[r2SCAN] monoclinic BiLa3O3 in C2/m: second-order elastic constant C46 = 1.6 GPa
[r2SCAN] Sc2AuSn in P21/m: second-order elastic constant C11 = 157 GPa, second-order elastic constant C12 = 56.8 GPa, second-order elastic constant C13 = 62.8 GPa, second-order elastic constant C22 = 160 GPa, second-order elastic constant C23 = 78.9 GPa, second-order elastic constant C33 = 97.5 GPa
[r²SCAN+rVV10] orthorhombic PN4H8Cl in Pbcn: second-order elastic constant C11 = 14.5 GPa, second-order elastic constant C12 = 8.0 GPa, second-order elastic constant C13 = 16.8 GPa, second-order elastic constant C22 = 49.1 GPa, second-order elastic constant C23 = 16.0 GPa, second-order elastic constant C33 = 50.3 GPa
[r2SCAN] orthorhombic Ru2MnCr in Amm2: second-order elastic constant C44 = 57.3 GPa, second-order elastic constant C55 = 125 GPa, second-order elastic constant C66 = 118 GPa